{"compound": "ReO3-type WO3", "method": "PBE", "cell volume V [Å³]": 56.07, "number of formula units Z": 1}
{"compound": "orthorhombic Gd2Ir3Si5", "space_group": "Ibam", "method": "PBE+U", "cell volume V (40 atoms) [Å³]": 677.6, "volume per atom [Å³]": 16.94}
{"compound": "NiCoS2", "space_group": "P-4m2", "method": "r2SCAN+rVV10", "cell volume V (4 atoms) [Å³]": 64.80}
{"compound": "cubic VNi3Se4", "space_group": "P-43m", "method": "vdW-DF-cx", "cell volume V [Å³]": 151.9, "number of formula units Z": 1}
{"compound": "face-centered cubic Pt", "method": "PBEsol", "cell volume V (4 atoms) [Å³]": 60.07, "volume per atom [Å³]": 15.02}
{"compound": "cubic antiperovskite Sr3SnO", "method": "HSE12", "cell volume V (5 atoms) [Å³]": 135.7}
{"compound": "tetragonal Hf2ZrSnO8", "space_group": "P-42m", "method": "HSE06", "cell volume V (Z = 1) [Å³]": 131.5, "volume per atom [Å³]": 10.96}
{"compound": "BaSO4", "space_group": "F-43m", "method": "r²SCAN", "cell volume V [Å³]": 387.8, "number of formula units Z": 4, "volume per atom [Å³]": 16.16}
{"compound": "tetragonal UPt3Ge", "space_group": "P4mm", "method": "r²SCAN", "cell volume V (5 atoms) [Å³]": 94.65}
{"compound": "Y4BiSb3", "space_group": "Pm-3m", "method": "r²SCAN", "cell volume V (8 atoms) [Å³]": 242.5}
{"compound": "rhombohedral YAlO3", "space_group": "R-3c", "method": "PET-MAD-S 1.6+D3(BJ) (machine-learned potential)", "cell volume V (hexagonal axes) [Å³]": 300.6, "number of atoms in the cell": 30}
{"compound": "monoclinic Li6MgU2O7N2", "space_group": "C2/m", "method": "r²SCAN", "cell volume V [Å³]": 368.6, "number of formula units Z": 2}
{"compound": "Rb2CdZnP2", "space_group": "P-6m2", "method": "r2SCAN+rVV10", "cell volume V [Å³]": 166.4, "number of atoms in the cell": 6, "volume per atom [Å³]": 27.74}
{"compound": "Cd6TeSe5", "space_group": "P1", "method": "r²SCAN", "cell volume V [Å³]": 318.4, "number of formula units Z": 1}
{"compound": "LiNbO3-type ZnSnO3", "space_group": "R3c", "method": "r²SCAN", "cell volume V (hexagonal axes) [Å³]": 337.2, "number of formula units Z": 6}
{"compound": "HfW2ZrN2", "space_group": "P4mm", "method": "SevenNet-0 (machine-learned potential)", "remark": "doubtful: it relaxed to a cell whose proportions differ from the given one's by over 8%", "cell volume V (6 atoms) [Å³]": 83.64}
{"compound": "hexagonal Ti2Cu3Al", "space_group": "P63/mmc", "method": "r²SCAN", "cell volume V [Å³]": 166.9, "number of formula units Z": 2, "volume per atom [Å³]": 13.91}
{"compound": "tetragonal CsTl4F5", "space_group": "P4/n", "method": "PBE", "cell volume V [Å³]": 516.2, "number of formula units Z": 2}
{"compound": "double perovskite La2NiRuO6", "method": "PBEsol", "cell volume V (20 atoms) [Å³]": 240.4, "volume per atom [Å³]": 12.02}
{"compound": "orthorhombic Cu2CdGeS4", "space_group": "Aem2", "method": "PBEsol", "cell volume V (Z = 4) [Å³]": 622.0}
{"compound": "orthorhombic NaLiB2F8", "space_group": "Amm2", "method": "PBEsol", "cell volume V [Å³]": 272.5, "number of atoms in the cell": 24}
{"compound": "monoclinic Sc4SbTeS2", "space_group": "P2/m", "method": "PET-MAD-S 1.6 (machine-learned potential)", "cell volume V [Å³]": 169.3, "number of formula units Z": 1}
{"compound": "orthorhombic TiRuO4", "space_group": "Cmmm", "method": "SevenNet-0 (machine-learned potential)", "cell volume V (Z = 2) [Å³]": 130.2, "volume per atom [Å³]": 10.85}
{"compound": "tetragonal CuVBr4", "space_group": "P-42c", "method": "r²SCAN", "cell volume V (12 atoms) [Å³]": 386.0}